Calculated properties

When monoclinic NaSbP2S6 (space group P2_1, #4) is calculated with the study of doping limits (r²SCAN+rVV10, against HSE06's band edges), the CBM energy minus n-type Fermi-level pinning energy is 1.03 eV and the p-type pinning level E_pin − E_VBM is 0.92 eV.
When AgIn5Se8 (space group P-42m) is calculated with the study of doping limits (r²SCAN+rVV10, against HSE06's band edges), the CBM energy minus n-type Fermi-level pinning energy is -0.125 eV and the p-type pinning level E_pin − E_VBM is 0.48 eV.